Calculated properties

Crystal & Symmetry & System & Theory & Remark & Result \\
\hline
Ba2Ag3Ge & Pmm2, no. 25 & - & r2SCAN & - & formation energy relative to the convex hull 55 meV/atom; crystal binding energy relative to isolated atoms 3.11 eV per atom; density of states at the Fermi energy 0.69 per eV per atom; band-structure Sommerfeld coefficient γ_band 9.78 mJ/(mol K²); mass density 6.29 g cm⁻³ \\
Y6Fe2Ga & Immm, no. 71 & double counting: fixed, bands: r2scan, kelvin: 600 & r2SCAN+DMFT at 600 K with a fixed double counting & - & magnetic-ion share of the DMFT DOS at the gap edge where that share is smaller (0 if gapless or if a wide band sets the gap) 0.00 %; electronic heat capacity coefficient by DMFT 36 mJ/(mol K²) \\
Ni2In3 with platinum occupying 3 out of 8 nickel sites and lead occupying 5 out of 12 indium sites & - & - & r2SCAN & it fails the test of stability & (V_compound − V_elements)/V_elements -5.61 %; energy of formation ΔEf -0.145 eV/atom; decomposition energy (compound minus competing phases) 0.16 eV/atom \\
Ti5C4N & Immm, no. 71 & - & r2SCAN & - & formation energy relative to the convex hull 0.0 meV/atom; crystal binding energy relative to isolated atoms 7.07 eV per atom; density of states at the Fermi energy 0.18 per eV per atom; band-structure Sommerfeld coefficient γ_band 4.3 mJ/(mol K²); mass density 5.01 g cm⁻³ \\